When orthorhombic Ba2O4Th [Pbam, No. 55] is calculated with r2SCAN meta-GGA, the absolute value of eQV_zz/h at the thorium nucleus is 3943 MHz and the Th NQR frequency ν_NQR (highest line) is 1182 MHz.
We ran r2SCAN meta-GGA on orthorhombic LaMn2NP [Cmcm, No. 63] and found that its absolute value of eQV_zz/h at the manganese nucleus is 40.9 MHz, its Mn NQR frequency ν_NQR (highest line) is 12.3 MHz, its main component Vzz of the EFG tensor at P is 2.56 ×10²¹ V/m², its P-site field-gradient asymmetry parameter is 0.16, its main component Vzz of the EFG tensor at N is 0.57 ×10²¹ V/m² and its N-site field-gradient asymmetry parameter is 0.96.
When monoclinic BaGe2O7Ti [C2, No. 5] is calculated with r2SCAN meta-GGA, the absolute value of eQV_zz/h at the titanium nucleus is 40.0 MHz, the Ti NQR frequency ν_NQR (highest line) is 8.51 MHz, the main component Vzz of the EFG tensor at Ge is -9.26 ×10²¹ V/m², the Ge-site field-gradient asymmetry parameter is 0.61, the absolute value of eQV_zz/h at the germanium nucleus is 43.9 MHz and the Ge NQR frequency ν_NQR (highest line) is 7.09 MHz.
We ran r2SCAN meta-GGA on trigonal Al3Ge2O14SbSr3 [P321, No. 150] and found that its absolute value of eQV_zz/h at the aluminum nucleus is 8.13 MHz, its Al NQR frequency ν_NQR (highest line) is 2.44 MHz, its main component Vzz of the EFG tensor at Ge is -5.94 ×10²¹ V/m², its Ge-site field-gradient asymmetry parameter is 0.00, its absolute value of eQV_zz/h at the germanium nucleus is 28.1 MHz and its Ge NQR frequency ν_NQR (highest line) is 4.69 MHz.
When monoclinic KRbSeSiTe2 [C2/m, No. 12] is calculated with r2SCAN+rVV10, the absolute value of eQV_zz/h at the potassium nucleus is 1.12 MHz, the K NQR frequency ν_NQR (highest line) is 0.614 MHz, the main component Vzz of the EFG tensor at Si is -2.94 ×10²¹ V/m², the Si-site field-gradient asymmetry parameter is 0.66, the main component Vzz of the EFG tensor at Se is 30.3 ×10²¹ V/m² and the Se-site field-gradient asymmetry parameter is 0.15.
We ran r2SCAN meta-GGA on CsBiMo2O8 [P-3] and found that its absolute value of eQV_zz/h at the bismuth nucleus is 34.3 MHz, its Bi NQR frequency ν_NQR (highest line) is 5.72 MHz, its main component Vzz of the EFG tensor at Mo is 1.64 ×10²¹ V/m², its Mo-site field-gradient asymmetry parameter is 0.00, its absolute value of eQV_zz/h at the molybdenum nucleus is 0.872 MHz and its Mo NQR frequency ν_NQR (highest line) is 0.262 MHz.
When hexagonal AuIrPdZn3Zr3 [P-6, No. 174] is calculated with r2SCAN meta-GGA, the absolute value of eQV_zz/h at the palladium nucleus is 209 MHz, the Pd NQR frequency ν_NQR (highest line) is 62.6 MHz, the main component Vzz of the EFG tensor at Zn is -2.71 ×10²¹ V/m², the Zn-site field-gradient asymmetry parameter is 0.95, the absolute value of eQV_zz/h at the zinc nucleus is 8.01 MHz and the Zn NQR frequency ν_NQR (highest line) is 2.14 MHz.
We ran r2SCAN+U on tetragonal neodymium chromate(V) (NdCrO4) [I41/amd, No. 141] and found that its absolute value of eQV_zz/h at the oxygen nucleus is 3.19 MHz and its O NQR frequency ν_NQR (highest line) is 0.886 MHz.